Computed values

With r²SCAN+rVV10, we obtain for NaCs2GeSb2 in Ibam a VLT (10 nm film) of 43 %, a width of the photon-energy range with hyperbolic dispersion of 0.41 eV and a mean imaginary dielectric constant ε₂ due to interband transitions at wavelengths of 800 to 2500 nm of 2.2.
Calculations on ZnAgCa2 in Amm2 with DFT-r2SCAN yield a VLT (10 nm film) of 45 %, a width of the photon-energy range with hyperbolic dispersion of 0.00 eV and a mean imaginary dielectric constant ε₂ due to interband transitions at wavelengths of 800 to 2500 nm of 32.
Calculations on Sr2N in R-3m with r²SCAN+rVV10 yield a VLT (10 nm film) of 62 %, a width of the photon-energy range with hyperbolic dispersion of 0.81 eV and a mean imaginary dielectric constant ε₂ due to interband transitions at wavelengths of 800 to 2500 nm of 0.09.
Calculations on AuAc4S7 in C2/m with r²SCAN+rVV10 yield a VLT (10 nm film) of 83 %, a width of the photon-energy range with hyperbolic dispersion of 1.05 eV and a mean imaginary dielectric constant ε₂ due to interband transitions at wavelengths of 800 to 2500 nm of 0.01.
Calculations on InScY2N in P4/mmm with DFT-r2SCAN yield a VLT (10 nm film) of 24 %, a width of the photon-energy range with hyperbolic dispersion of 0.00 eV and a mean imaginary dielectric constant ε₂ due to interband transitions at wavelengths of 800 to 2500 nm of 7.8.
With DFT-r2SCAN, we obtain for La2NCl in R-3m a VLT (10 nm film) of 69 %, a width of the photon-energy range with hyperbolic dispersion of 0.00 eV and a mean imaginary dielectric constant ε₂ due to interband transitions at wavelengths of 800 to 2500 nm of 24.
Calculations on ordered Ba0.5Sr0.5AgO2 in I4/mmm with DFT-r2SCAN yield a VLT (10 nm film) of 89 %, a width of the photon-energy range with hyperbolic dispersion of 1.76 eV and a mean imaginary dielectric constant ε₂ due to interband transitions at wavelengths of 800 to 2500 nm of 0.20.
With r²SCAN+rVV10, we obtain for LaSr2BaSe4 in P2/m a VLT (10 nm film) of 93 %, a width of the photon-energy range with hyperbolic dispersion of 0.00 eV and a mean imaginary dielectric constant ε₂ due to interband transitions at wavelengths of 800 to 2500 nm of 1.1.
Calculations on Zr6CN5 in C2/m with DFT-r2SCAN yield a VLT (10 nm film) of 74 %, a width of the photon-energy range with hyperbolic dispersion of 0.00 eV and a mean imaginary dielectric constant ε₂ due to interband transitions at wavelengths of 800 to 2500 nm of 29.
With DFT-r2SCAN, we obtain for La4B2N5 in C2/m a VLT (10 nm film) of 65 %, a width of the photon-energy range with hyperbolic dispersion of 0.48 eV and a mean imaginary dielectric constant ε₂ due to interband transitions at wavelengths of 800 to 2500 nm of 4.1.
With DFT-r2SCAN, we obtain for TaBa2OS3 in Immm a VLT (10 nm film) of 85 %, a width of the photon-energy range with hyperbolic dispersion of 1.14 eV and a mean imaginary dielectric constant ε₂ due to interband transitions at wavelengths of 800 to 2500 nm of 0.34.
Calculations on Sc2ON in C2/c with DFT-r2SCAN yield a VLT (10 nm film) of 87 %, a width of the photon-energy range with hyperbolic dispersion of 0.00 eV and a mean imaginary dielectric constant ε₂ due to interband transitions at wavelengths of 800 to 2500 nm of 7.5.
Calculations on Ca2MgAg3 in P63/mmc with DFT-r2SCAN yield a VLT (10 nm film) of 50 %, a width of the photon-energy range with hyperbolic dispersion of 0.00 eV and a mean imaginary dielectric constant ε₂ due to interband transitions at wavelengths of 800 to 2500 nm of 40.
With DFT-r2SCAN, we obtain for AlTiN2 in P4/mmm a VLT (10 nm film) of 91 %, a width of the photon-energy range with hyperbolic dispersion of 0.10 eV and a mean imaginary dielectric constant ε₂ due to interband transitions at wavelengths of 800 to 2500 nm of 1.6.
With DFT-r2SCAN, we obtain for Hf2YN3 in Immm a VLT (10 nm film) of 81 %, a width of the photon-energy range with hyperbolic dispersion of 0.00 eV and a mean imaginary dielectric constant ε₂ due to interband transitions at wavelengths of 800 to 2500 nm of 8.9.
Calculations on Au4La3Ca3 in Amm2 with DFT-r2SCAN yield a VLT (10 nm film) of 41 %, a width of the photon-energy range with hyperbolic dispersion of 0.00 eV and a mean imaginary dielectric constant ε₂ due to interband transitions at wavelengths of 800 to 2500 nm of 43.
With DFT-r2SCAN, we obtain for La3N2S in P-3m1 a VLT (10 nm film) of 87 %, a width of the photon-energy range with hyperbolic dispersion of 0.32 eV and a mean imaginary dielectric constant ε₂ due to interband transitions at wavelengths of 800 to 2500 nm of 9.3.
With DFT-r2SCAN, we obtain for Au2AgSr5 in I4/mcm a VLT (10 nm film) of 49 %, a width of the photon-energy range with hyperbolic dispersion of 0.00 eV and a mean imaginary dielectric constant ε₂ due to interband transitions at wavelengths of 800 to 2500 nm of 36.